Q: What does DFT-PBEsol give for tetragonal MoGeSi (I4mm)?
A: The unit-cell volume is 84.23 Å³, the number of atoms in the cell is 6 and the volume per atom is 14.04 Å³.

Task: estimate the SevenNet-l3i5 (machine-learned potential) result for trigonal Hg₄SeTe₃ (P3m1).
Answer: volume of the conventional unit cell 284.2 Å³ and number of formula units Z 1

Task: estimate the DFT-r2SCAN result for trigonal Ta₂N (P3̄m1).
Answer: volume of the conventional unit cell 40.05 Å³ and number of atoms in the cell 3

Task: estimate the DFT-r2SCAN result for monoclinic SrCaMgSi₂O₇ (P2₁).
Answer: unit cell volume 318.5 Å³ and number of formula units Z 2

Q: What does DFT-r2SCAN give for orthorhombic CoRh₅ (Pmmm)?
A: The cell volume V is 80.16 Å³ and the number of formula units Z is 1.

Q: What does r²SCAN+rVV10 give for Tl4Er3ScS8 (R-3m)?
A: The unit-cell volume (hexagonal axes, Z = 3) is 1180 Å³.

Q: What does Tersoff (force field) give for cubic Si₃Ge₅ (P4̄3m)?
A: The volume of the unit cell is 172.8 Å³ and the number of formula units Z is 1.

Task: estimate the DFT-HSE06 result for rhombohedral Ba₃Lu₂Hf₃O₁₂ (R3).
Answer: unit cell volume (hexagonal axes) 863.4 Å³, number of formula units Z 3 and volume per atom 14.39 Å³

Q: What does DFT-r2SCAN give for Ca3Al4Si6 (P-3m1)?
A: The volume of the conventional unit cell (13 atoms) is 273.5 Å³.

Task: estimate the TPSS result for tetragonal BaHN (I4mm).
Answer: volume of the unit cell (Z = 2) 104.6 Å³

Task: estimate the DFT-r2SCAN result for GdAlO3 perovskite (Pnma).
Answer: conventional cell volume 207.4 Å³ and number of formula units Z 4

Task: estimate the vdW-DF result for orthorhombic SbBr₄ (Cmmm).
Answer: unit cell volume (Z = 2) 367.2 Å³

Q: What does HSE12s give for cubic TaFe₂In (Fm3̄m)?
A: The unit cell volume is 223.1 Å³ and the number of formula units Z is 4.

Task: estimate the DFT-r2SCAN result for Sc4GaBiO (Cmcm).
Answer: unit-cell volume (Z = 4) 555.2 Å³

Q: What does DFT (LDA) give for hexagonal ZrNi₂In (P6₃/mmc)?
A: The cell volume V is 121.5 Å³ and the number of formula units Z is 2.

Task: estimate the r²SCAN+rVV10 result for tetragonal Ag₂GaAsSe₄ (I4̄).
Answer: unit cell volume 416.6 Å³, number of formula units Z 2 and volume per atom 26.04 Å³

Q: What does DFT-PBE give for trigonal Bi₂O₂S (P3̄m1)?
A: The cell volume V (Z = 1) is 96.93 Å³.

Q: What does SevenNet-0+D3(BJ) (machine-learned potential) give for C10H8 (P21/c)?
A: The unit cell volume is 323.2 Å³, the number of atoms in the cell is 36 and the volume per atom is 8.977 Å³.

Task: estimate the DFT-PBEsol result for orthorhombic LiGaTaS₄ (Imma).
Answer: unit cell volume 536.0 Å³ and number of formula units Z 4

Q: What does DFT-PBEsol give for triclinic PtCu₂Ni₄ (P1̄)?
A: The unit cell volume is 79.59 Å³, the number of atoms in the cell is 7 and the volume per atom is 11.37 Å³.

Task: estimate the SevenNet-l3i5 (machine-learned potential) result for cubic In (I4̄3d).
Answer: unit cell volume (12 atoms) 328.9 Å³ and volume per atom 27.41 Å³

Task: estimate the DFT-PBEsol result for ScNb4Fe5 (P4/mmm).
Answer: cell volume 139.6 Å³ and number of formula units Z 1

Task: estimate the GFN1-xTB (tight binding) result for trigonal SnGe₅ (P3m1).
Answer: unit cell volume 153.5 Å³, number of atoms in the cell 6 and volume per atom 25.58 Å³

Task: estimate the HSEsol result for monoclinic Sc₂GeSe (C2/m).
Answer: volume of the unit cell 161.9 Å³ and number of formula units Z 2

Q: What does DFT-PBEsol give for tetragonal Nb₇Ti (I4/mmm)?
A: The cell volume V (Z = 2) is 277.9 Å³.

Task: estimate the PET-OMAD-S (machine-learned potential) result for TiPtSi (F-43m).
Answer: cell volume V (12 atoms) 199.3 Å³

Q: What does r²SCAN+rVV10 give for Zr2Te5 (C2/m)?
A: The volume of the unit cell is 791.8 Å³ and the number of atoms in the cell is 28.

Q: What does DFT-r2SCAN give for orthorhombic Tl₂SeO₄ (Pnma)?
A: The volume of the conventional unit cell is 529.5 Å³ and the number of formula units Z is 4.

Q: What does DFT-r2SCAN give for tetragonal Mg₃YPd₄ (P4/mmm)?
A: The unit-cell volume is 138.4 Å³ and the number of atoms in the cell is 8.

Q: What does PET-OMat-S (machine-learned potential) give for ilmenite-type NiTiO₃?
A: The unit cell volume (hexagonal axes, 30 atoms) is 311.2 Å³.

Task: estimate the DFT-PBEsol result for trigonal CaMg₂As₂ (P3̄m1).
Answer: unit cell volume (Z = 1) 114.7 Å³

Q: What does DFT-PBEsol give for Ca2P2O7 (C2/m)?
A: The unit cell volume (Z = 2) is 285.6 Å³.